| crystal | symmetry | theory | result |
|---|---|---|---|
| CsYCdSe₃ | Cmcm | r2SCAN+rVV10 | unit cell volume 745.4 Å³; number of atoms in the cell 24; volume per atom 31.06 Å³ |
| LiAlS₂ (lithium aluminum disulfide) | P3m1 | PET-MAD-S 1.6 (machine-learned potential) | conventional cell volume 79.22 Å³; number of formula units Z 1; volume per atom 19.80 Å³ |
| Cu₅Au₄Al | P4/m | r²SCAN | unit cell volume (10 atoms) 142.1 Å³ |
| Ga5As3S3 | Pmm2 | r2SCANh | conventional cell volume (Z = 1) 250.2 Å³ |
| TlH₃S₂ | Pmma | r2SCAN+rVV10 | conventional cell volume (Z = 2) 244.7 Å³ |
| Ca₃HgZn₂Te₆ | P3m1 | HSE06 | volume of the conventional unit cell 448.0 Å³; number of formula units Z 1 |
| CuAu-ordered GaAlN₂ | P4̄m2 | PBE | volume of the conventional unit cell 44.82 Å³; number of atoms in the cell 4; volume per atom 11.20 Å³ |
| W2TeMoO12 | Pmmm | MACE-MPA-0 (machine-learned potential) | cell volume V (16 atoms) 228.2 Å³ |